Computed values

r2SCAN meta-GGA predicts that SrCu2GeSe4 in Ama2, #40 has an ε_inf of 8.22, an ionic part of the relative permittivity of 4.00, a n of 2.87, a birefringence Δn of 0.300, an optical reflectivity at photon energies below Eg of 0.233 and an electronic contribution to the polarizability of 32.2 Å³ per formula unit.
HSE06 hybrid DFT predicts that CsMnPuS3 in Cmcm has a calculated VBM–CBM gap of 1.71 eV.
HSE06+SOC predicts that trigonal GST-124 has an undoped Seebeck coefficient at room temperature of 40 μV/K and an undoped Seebeck coefficient at 600 K of 55 μV/K.
r2SCAN meta-GGA predicts that La3NS3 in Pnma, #62 (temperature: 300 K) has an ω at 50% κph accumulation of 49 cm-1 and an ω at 90% κph accumulation of 132 cm-1.
r2SCAN+rVV10 predicts that Au2ReCl8 in P-1 has a net magnetic moment μ of 0.12 Bohr magnetons per atom.
r2SCAN meta-GGA gives MgNb2C in P63/mmc, #194 a bare plasma frequency ωpl of 2.40 eV, a root mean square (RMS) electron velocity on the Fermi surface of 3.28 ×10⁵ m/s, a ρλ of 32.1 ×10⁻¹⁶ Ω m², an ωp,min of 2.23 eV, an ωp,max of 2.71 eV and a ρ0λ along the best axis of 27.1 ×10⁻¹⁶ Ω m².
DFT (PBEsol) predicts that YZn2 in P-62m, #189 has a lowest zone-center optical phonon frequency (negative if imaginary) of 91.13 cm-1, a phonon contribution to the basal-plane electrical resistivity at room temperature of 65.68 μΩ-cm, a c-axis resistivity due to electron-phonon scattering at room temperature of 47.53 μΩ-cm, a dimensionless electron–phonon coupling λel-ph of 0.637 and an electronic mean free path at room temperature of 2.816 nm.
HSE06 hybrid DFT predicts that Sr8PtSi2O14 (001) in C2, #5 (SrO termination above O, from the bulk band edges) has a surface EA of 0.35 eV.
HSE06 hybrid DFT predicts that the vacancy-aluminum pair (V_{In}–Al_{Zn}) in indium gallium zinc oxide in P2/m, #10 (alloy with ordered site occupancy) (remark: Al_Zn–v_In can rearrange into a lower defect) has a transition level ε(-2/-1) measured from the VBM of 1.26 eV and a transition level ε(-2/-1) measured down from the CBM of 1.72 eV.
rVV10 predicts that C14H12N2S4 in P-1, #2 has a lattice parameter b of 8.942 Å, a c lattice constant of 9.207 Å, a D_calc of 1.590 g/cc, an average nearest-neighbor distance of 1.207 Å, a minimum first-shell distance around C of 1.086 Å and a longest center-to-vertex distance in the C coordination polyhedron of 1.481 Å.
WC gives TiRuRhAl in F-43m, #216 a near-Fermi-level density of states (DOS, window half-width ≈ 0.2 eV) of 0.073 states/eV per atom.
r2SCAN meta-GGA gives La3YAu2 in Pmc21, #26 a reflectivity (450 nm) of 56 %, a reflectivity (550 nm) of 62 %, a reflectivity (633 nm) of 61 % and a reflectivity (650 nm) of 62 %.